## Mg<sub>3</sub>N<sub>12</sub>Sc<sub>10</sub> (space group R3)
r2SCAN results
total magnetic moment: 0.00 μB per formula unit

## WVS2Te2 (space group P-6m2)
PBE results
remark: another spin order may be lower
magnetic moment: 0.92 μB per formula unit

## Ag<sub>2</sub>Al<sub>5</sub>Zr (space group P4mm)
r2SCAN results
magnetic moment: 0.00 μB per formula unit

## As<sub>3</sub>InO<sub>12</sub>Sc<sub>2</sub> (space group Imma)
r2SCAN results
total spin moment: 0.00 μB/formula unit